Formula, Symmetry, System, Functional, Remark, Formation energy from the elements [eV atom⁻¹], experiment
Mg2CdO3, P-6m2, -, DFT-PBEsol, -, -2.09, -
orthorhombic BaMgBi₃, "Pbcm, orthorhombic", -, r2SCAN+rVV10, -, -0.54, -
monoclinic K₄Pd₂SO₅, "Cm, monoclinic", -, BLYP, doubtful: it includes the strain energy of another functional's geometry, -0.92, -
Sr4AmTi5O15, C2/m, -, r2SCAN+U, -, -3.43, -
tetragonal GeSiO₄, "I4̄, tetragonal", -, DFT-r2SCAN, -, -2.37, -
huntite-type gadolinium iron borate, -, -, vdW-DF2, -, -2.38, -
trigonal Zr₂CuAsP, "P3m1, trigonal", "(4,4) superlattice", DFT-r2SCAN, -, -1.04, -
rhombohedral In₆MoO₁₂, "R3̄, rhombohedral", -, DFT-r2SCAN, -, -1.88, -
double perovskite Cs₂TlAgBr₆, -, -, B3LYP, -, -1.16, -
orthorhombic RbTa₃O₆(TeO₃)₂, "Pbcm, orthorhombic", -, DFT-r2SCAN, -, -2.41, -
tetragonal MgHf₂Zr₃, "P4/mmm, tetragonal", -, DFT-r2SCAN, -, 0.03, -
orthorhombic Zn₂SeTe, "Pmmn, orthorhombic", -, rSCAN, doubtful: it includes the strain energy of another functional's geometry, -0.35, -
NaY2O2, I4/mmm, -, r2SCAN+rVV10, -, -2.47, -
Sb2B4O8(C2O4), P21/c, -, r2SCAN+rVV10, -, -1.89, -
tetragonal Cs₂SeCl₂Br₄, "I4/mmm, tetragonal", -, MACE-MPA-0+D3(BJ) (machine-learned potential), -, -1.34, -
orthorhombic Sr₃Pt₂O₇, "Cmc2₁, orthorhombic", -, DFT-r2SCAN, -, -1.93, -
Mg2GeO4, Imma, -, SevenNet-l3i5 (machine-learned potential), -, -2.30, -
Ca2Pd15Ag2, R-3m, -, DFT-r2SCAN, -, -0.23, -
tetragonal CaScMg, "P4/nmm, tetragonal", -, DFT-r2SCAN, -, -0.02, -
Ga2GeS5, Cmcm, -, DFT-r2SCAN, -, -0.38, -
triclinic MgGe₂O₅, "P1̄, triclinic", -, DFT-r2SCAN, -, -2.16, -
tetragonal ThPd₂Si₂, "I4/mmm, tetragonal", -, DFT-r2SCAN, -, -0.96, -
trigonal CaBeSbH, "P3m1, trigonal", -, PET-OMAD-S (machine-learned potential), -, -0.60, -
gupeiite (triiron silicide), -, -, DFT-PBE, -, -0.32, formation enthalpy -93.8 kJ/mol (298 K)